Computed values

GaBF$_4$ in Pnma by DFT (r2SCAN) -> average self-force constant of Ga 26 N/m, average self-force constant of B 576 N/m, average self-force constant of F 208 N/m
ordered MgGe$_{0.5}$Si$_{0.5}$N$_2$ in Pmn2$_1$ by DFT (r2SCAN) -> average self-force constant of Mg 199 N/m, average self-force constant of Ge 432 N/m, average self-force constant of Si 519 N/m, average self-force constant of N 330 N/m
Gd$_3$ONSe$_2$ in C2/m by DFT (r2SCAN) -> average self-force constant of Gd 180 N/m, average self-force constant of O 146 N/m, average self-force constant of N 183 N/m, average self-force constant of Se 97 N/m
FeYBa$_2$O$_5$ in P2$_1$/c by r²SCAN+U -> average self-force constant of Ba 98 N/m, average self-force constant of Y 238 N/m, average self-force constant of Fe 347 N/m, average self-force constant of O 147 N/m
Ga3AsTeSe2 in Cm by r²SCAN+rVV10 -> average self-force constant of Ga 147 N/m, average self-force constant of As 177 N/m, average self-force constant of Te 129 N/m, average self-force constant of Se 120 N/m
LiAl$_2$O$_6$H$_6$Cl in P6$_3$/mcm by r²SCAN+rVV10 -> average self-force constant of Li 65 N/m, average self-force constant of Al 371 N/m, average self-force constant of O 460 N/m, average self-force constant of H 272 N/m, average self-force constant of Cl 37 N/m
CoSr$_2$TeO$_6$ in P2$_1$/c by r²SCAN+U -> average self-force constant of Sr 110 N/m, average self-force constant of Co 157 N/m, average self-force constant of Te 753 N/m, average self-force constant of O 192 N/m
BeCdO$_2$ in I$\bar{4}$2d by DFT (r2SCAN) -> average self-force constant of Cd 158 N/m, average self-force constant of Be 226 N/m, average self-force constant of O 225 N/m
SrS$_2$C$_2$N$_2$ in C2/c by DFT (r2SCAN) -> average self-force constant of Sr 79 N/m, average self-force constant of C 755 N/m, average self-force constant of N 582 N/m, average self-force constant of S 228 N/m
agmantinite (SnMnAg$_2$S$_4$) by DFT (r2SCAN) -> average self-force constant of Ag 45 N/m, average self-force constant of Mn 103 N/m, average self-force constant of Sn 217 N/m, average self-force constant of S 124 N/m
HgLi$_2$Br$_4$ in I$\bar{4}$ by r²SCAN+rVV10 -> average self-force constant of Li 41 N/m, average self-force constant of Hg 79 N/m, average self-force constant of Br 58 N/m
ZnSrOS in Cmc2$_1$ by DFT (r2SCAN) -> average self-force constant of Sr 107 N/m, average self-force constant of Zn 139 N/m, average self-force constant of O 166 N/m, average self-force constant of S 102 N/m
GaCuCl$_4$ in P$\bar{4}$2c by DFT (r2SCAN) -> average self-force constant of Cu 44 N/m, average self-force constant of Ga 227 N/m, average self-force constant of Cl 95 N/m
In2O3 in Pbcn by DFT (r2SCAN) -> average self-force constant of In 252 N/m, average self-force constant of O 185 N/m
MgMn3Se4 in Pmn21 by r²SCAN+rVV10 -> average self-force constant of Mg 96 N/m, average self-force constant of Mn 103 N/m, average self-force constant of Se 117 N/m
AuSe$_2$O$_5$ in C2/c by r²SCAN+rVV10 -> average self-force constant of Au 218 N/m, average self-force constant of Se 479 N/m, average self-force constant of O 209 N/m